Compound  Symmetry  System  Theory  Result
monoclinic Zr3O3N2  Cm, monoclinic  electrons as charge carriers  r²SCAN + spin-orbit coupling  Seebeck coefficient at 600 K and a carrier concentration of 1e+18 cm⁻³ -678 μV K⁻¹; Seebeck coefficient at 600 K and a carrier concentration of 1e+19 cm⁻³ -480 μV K⁻¹; Seebeck coefficient at 600 K and a carrier concentration of 1e+20 cm⁻³ -286 μV K⁻¹; Seebeck coefficient at 600 K and a carrier concentration of 1e+21 cm⁻³ -121 μV K⁻¹
trigonal Rb2TcF6  P-3m1, trigonal  -  r²SCAN and HSE06  static dielectric constant 6
monoclinic TaVIr2Ge2  Pm, monoclinic  -  DFT-r2SCAN  E_hull 12 meV per atom; cohesive energy E_c 6.39 eV per atom; ρ_calc 12.35 g/cc; heat of formation with spin-orbit effects included -0.620 eV per atom
BaSnF6  Fm-3m  -  DFT-r2SCAN  E_hull 60 meV per atom; cohesive energy E_c 4.63 eV per atom; ρ_calc 3.24 g/cc; heat of formation with spin-orbit effects included -3.306 eV per atom